IrNbSi (Pnma) | r2SCAN | G-modulus: 134 GPa | modulus of elasticity in tension: 343 GPa | Poisson's ratio: 0.28 | mass per unit volume: 11.7 g/cc | B: 262 GPa | universal anisotropy factor AU: 0.15